First-principles data

KCe3Br8 [C2/m]
functional: HSE
calculated band-gap energy: 0.96 eV

Sr₃Ca₂Sb₃ [P6₃/mcm]
functional: r²SCAN+rVV10
density of states at the Fermi energy: 0.016 per eV per atom

Sr₅CaAl₂O₈F₂ [Fmm2], O monovacancy, site 8c at 0 0.15 0.48
functional: r²SCAN with HSE06 band edges
remark: further charges may be stable
zero-phonon line (ZPL) for hole capture at q = +1: 3.32 eV
relaxation energy E_rel (hole capture, initial charge +1): 2.20 eV
mean phonon energy of the q → q + 1 hole-capture transition with q = +1: 39 meV
lower-bound estimate of the Huang–Rhys parameter S for hole trapping in charge state +1: 57.0
ΔE_b (classical, nonradiative hole capture, q = +1): 0.14 eV
emission peak energy for radiative hole capture in charge state +1: 1.12 eV

amorphous Si29Bi20Ti20Te31 oxide
functional: r²SCAN+rVV10
remark: a learned potential made the glass
density (d): 4.952 g/cm3
elastic modulus: 57.051 GPa
⟨CN_cation⟩: 4.486
avg. bond length: 1.943 Å
formation energy per atom: -2.156 eV/atom